formula, symmetry, functional, result
monoclinic C2 Cs9 I7 N2, "C2/m, No. 12", r2SCAN meta-GGA, unit-cell volume 1689 Å³; number of atoms in the cell 40
CdI2-type hafnium disulfide, -, PBE+D3(BJ), unit-cell volume 64.93 Å³; number of formula units Z 1; volume per atom 21.64 Å³
cubic Bi1 In1 Ir1, "F4̄3m, No. 216", DFT-LDA, unit cell volume (Z = 4) 268.3 Å³; volume per atom 22.36 Å³
orthorhombic Br1 F2 Na1 Pb1, "Cmcm, No. 63", r2SCAN+rVV10, cell volume V (Z = 4) 394.4 Å³